Calculated properties

Crystal, Space group, System, Theory, Remark, Result
ThSi2-type YSi2, -, -, r²SCAN, -, heat of formation -0.6 eV atom⁻¹
Ge3N4, P-43m, -, HSE06, -, calculated band gap 3.2 eV
Cu2In2Te3S, C2, at 300 K, r²SCAN+rVV10, -, phonon thermal conductivity in the a direction inside one 100 nm grain 2.8 W/(m K); κL along b in a single 100 nm grain 2.8 W/(m K); grain-interior phonon thermal conductivity parallel to c at 100 nm grain size 2.8 W/(m K)
Zr3Li14K2O14, No. 71, -, r²SCAN, -, E_above_hull 0.0 meV/atom; cohesive energy per atom 4.94 eV atom⁻¹; D_calc 3.18 g/cc
Sn2CuCo9, No. 164, -, r²SCAN, doubtful: it includes the strain energy of another functional's geometry, heat of formation 0.1 eV atom⁻¹
Pt6La2GeB, No. 107, -, r²SCAN, -, heat of formation -1.0 eV atom⁻¹
Ti2KSbO6(0001), No. 147, -, r²SCAN, -, valence band maximum below the vacuum level 5.9 eV
CuBaO2(111), No. 63, "terminated by half a plane of Cu over O, from the bulk band edges", r²SCAN, -, conduction band minimum below the vacuum level 3.5 eV
MgGeF4, No. 5, -, r²SCAN + SOC, -, magnitude of the valence-band spin splitting 0.00 meV; conduction-band spin splitting 0.00 meV
ZnO, No. 156, -, r²SCAN + SOC, "The undoped crystal's own electrons and holes change the coefficient by 10 μV/K or more up to 10¹⁸ per cm³ at 900 K, and the second set's often at heavier doping and lower temperature too. Those values hang on the gap, and on giving electrons and holes the same relaxation time. r2SCAN usually makes a gap too narrow. HSE06 gives these bands a gap of 2.44 eV", ratio of electrical conductivity to relaxation time at 900 K without doping 0.0079 ×10¹⁸ per Ω m s
Mn4Ni3Cu8Au, Amm2, -, r²SCAN, -, largest site-resolved magnetic moment 3.84 μB; magnetization 0.00 T; absolute DOS spin polarization at EF 0.00 %; min(E_non-FM) − EFM -47 meV per magnetic atom
CaAuIn, P63/mmc, -, r²SCAN, -, electric field gradient Vzz at Ca 0.03 ×10²¹ V/m²; electric field gradient Vzz at In 27.3 ×10²¹ V/m²; η of the EFG at In 0.00; absolute value of the nuclear quadrupole coupling constant of indium 510 MHz; highest In NQR frequency 85.0 MHz
Fm-3m Rh(111) on Pnma SrCaGe(001), -, -, r²SCAN+rVV10, this method failed a lab check: work of separation, interface separation energy 2.56 J m-2
Ca2NH, Fd-3m, electrons, r²SCAN + SOC, -, "S (300 K, doping 1e+18 cm⁻³) -558 μV/K; S (300 K, doping 1e+19 cm⁻³) -361 μV/K; S (300 K, doping 1e+20 cm⁻³) -174 μV/K; S (300 K, doping 1e+21 cm⁻³) -61 μV/K"
Ru3V2Si, No. 65, -, r²SCAN, -, 11 component of the elastic stiffness tensor in Voigt notation 433 GPa; 12 component of the elastic stiffness tensor in Voigt notation 157 GPa; 13 component of the elastic stiffness tensor in Voigt notation 200 GPa; 22 component of the elastic stiffness tensor in Voigt notation 437 GPa; 23 component of the elastic stiffness tensor in Voigt notation 197 GPa; 33 component of the elastic stiffness tensor in Voigt notation 386 GPa
GaCo2Cr, No. 123, "neutral vacant chromium site (Va(Cr)), pure-element reservoirs, 32-atom supercell", PBEsol, -, defect formation enthalpy ΔHf 2.7 eV
mitrofanovite Pt3Te4, R-3m, "Fe substituting for Pt (next to 3 Pt and 3 Te), 1 in 12", PBEsol+DMFT, -, largest paramagnetic-state d-shell local moment at long times 2.505 μB; maximum short-time (τ = 0) d-shell moment 2.723 μB
GaZnAsS, No. 160, aluminum atom occupying a zinc lattice site (Al(Zn)), r²SCAN with HSE06 band edges, -, (+/0) CTL above the VBM 1.90 eV; (+/0) CTL below the CBM 0.02 eV
Cs6AgAuO2, P-6m2, -, r²SCAN50, -, calculated smallest valence-to-conduction band gap at the same k-point 4.341 eV
C16H28N2O5, No. 1, -, r²SCAN+rVV10, -, average volume per atom 8 Å³/atom
HfCaNa2Te4, No. 10, -1.6% isotropic strain within the (001) plane, r²SCAN, without LO-TO splitting, highest-frequency Γ mode without LO–TO splitting 216 1/cm
SnAgSr, No. 187, -, r²SCAN, -, calculated band gap 0.0 eV
TaLi6RbO6, No. 166, -, r²SCAN, -, B0 102 GPa
Ni2Ti3Hf, No. 63, -, r²SCAN, -, maximum ρλ over the transport axes 23.4 ×10⁻¹⁶ Ω m²; transport spin polarisation -11 %
Zn3Mn2Ta4O16, P1, -, r²SCAN+U, -, Curie–Weiss temperature -35 K
InAl3P3As, Cm, "(010) surface, 9.9 Å film", HSE06, -, calculated band gap 1.7 eV
InZnAgSe3, No. 8, "vacant selenium site (Va(Se)), Wyckoff site 2a, (x, y, z) = (0.5, 0, 0.27), atomic chemical potentials minimizing the defect formation energy", r²SCAN+rVV10 with HSE06 band edges, further charges may be stable, formation energy ΔEf with the Fermi level at the center of the bandgap 1.52 eV
NdMgGa, P-62m, "(0001) surface, ending in Nd3Ga over Mg3Ga2", r²SCAN, -, electron work function 3.1 eV
CoMgO3, No. 2, -, r²SCAN+U, -, net magnetic moment μ 0.0 μB/atom
Ni2Y2GeSi, No. 187, -, PBEsol, -, frequency of the lowest Γ-point optical mode (negative values denote imaginary frequencies) 72.74 1/cm
amorphous Sc0.9Y0.1O1.5 on GaN, -, -, dielectric-dependent PBE0, a learned potential made the glass, calculated Eg of the dielectric 5.959 eV
Ca2Al3Si4, Cmc21, -, r²SCAN, -, unscreened intraband plasma energy 3.85 eV; smallest principal Drude plasma energy ħω_p 2.52 eV; energy of the lowest-lying plasmon 15.11 eV; quasi-static Q_LSPR (−ε1/ε2) at 633 nm 0.18; fraction of incident sunlight absorbed by an opaque specimen 34 %; luminous transmittance of a 10 nm thick film 13 %